Computed values

compound & space group & method & result \\
\hline
orthorhombic Al2W3O12 & - & r2SCAN+D4 & unit cell volume (68 atoms) 1034 Å³ \\
NiCu2 & Fm-3m & RPBE & unit cell volume (12 atoms) 172.0 Å³; volume per atom 14.34 Å³ \\
Ta3Ru & Immm, No. 71 & SCAN+rVV10 & unit cell volume 131.0 Å³; number of formula units Z 2 \\
Zr10Hg3Sb3 & P-62m, No. 189 & r2SCAN & unit cell volume 357.9 Å³; number of atoms in the cell 16; volume per atom 22.37 Å³ \\
AuCu3-type ScIn3 & Pm-3m, No. 221 & PBE & unit cell volume 92.51 Å³; number of atoms in the cell 4 \\
3R-Ta2CS2 & R-3m, No. 166 & rVV10 & unit cell volume (hexagonal axes, 15 atoms) 245.1 Å³; volume per atom 16.34 Å³ \\
Na2In2S3Se & C2 & HSE06 & unit cell volume (16 atoms) 444.0 Å³; volume per atom 27.75 Å³ \\
P4O10 & R3c & r2SCAN & unit cell volume (hexagonal axes) 1454 Å³; number of formula units Z 6 \\